First-principles data

Q: What does r2SCAN+rVV10 give for orthorhombic Ba2CaIr [Immm, no. 71]?
A: The mean Bader basin volume (Ba) is 40.5 Å³, the mean Bader basin volume (Ca) is 36.7 Å³ and the mean Bader basin volume (Ir) is 51.2 Å³.

Task: estimate the HSE06 result for nitrogen substituting for carbon complexed with oxygen substituting for carbon in 4H-SiC [P6_3mc, no. 186].
Answer: metastable transition level above valence band (+1/0) 2.95 eV, metastable transition level below conduction band (+1/0) 0.19 eV, metastable transition level above valence band (0/-1) 2.80 eV and metastable transition level below conduction band (0/-1) 0.34 eV

Task: estimate the HSE06 result for tetragonal Pt2AuZn3 [P4/mmm, no. 123].
Answer: bulk modulus 153 GPa

Q: What does PBEsol give for tetragonal AgAu2InSb2 [P-4m2, no. 115] (remark: without LO-TO splitting)?
A: The highest zone-center phonon frequency is 147 cm⁻¹.

Q: What does r²SCAN give for orthorhombic Ba3Zn2Sn3 [Cmcm, no. 63]?
A: The plasma frequency is 0.81 eV, the rms Fermi velocity is 5.16 ×10⁵ m/s, the resistivity times mean free path is 424 ×10⁻¹⁶ Ω m², the lowest plasma frequency is 0.48 eV, the highest plasma frequency is 1.18 eV and the resistivity times mean free path along best axis is 225 ×10⁻¹⁶ Ω m².

Task: estimate the r²SCAN result for CaScNi2As2 [P-3m1].
Answer: formation energy -0.99 eV per atom

Q: What does r²SCAN give for LiAcPd2Ge2 [P-3m1]?
A: The field gradient Vzz (Li) is 0.14 ×10²¹ V/m², the field gradient's asymmetry (Li) is 0.00, the quadrupole coupling size (Li) is 0.134 MHz, the highest NQR line (Li) is 0.067 MHz, the field gradient Vzz (Ac) is -0.45 ×10²¹ V/m² and the field gradient's asymmetry (Ac) is 0.00.

Q: What does r²SCAN give for CrC6O6 [Pnma]?
A: The formation energy is -0.76 eV per atom.

Q: What does r²SCAN give for tetragonal SrScPd2 [P4/mmm, no. 123]?
A: The resistivity times mean free path along worst axis is 12.8 ×10⁻¹⁶ Ω m².

Task: estimate the r²SCAN result for orthorhombic La2Pd9Sb3 [Cmcm, no. 63].
Answer: formation energy -0.77 eV per atom

Q: What does r²SCAN give for orthorhombic Ca5Pt2Ag2 [Cmce, no. 64]?
A: The formation energy is -0.60 eV per atom.

Task: estimate the r²SCAN result for tetragonal Y2CoAl4Ge2 [I4/mmm, no. 139].
Answer: resistivity at 300 K 21.0 μΩ cm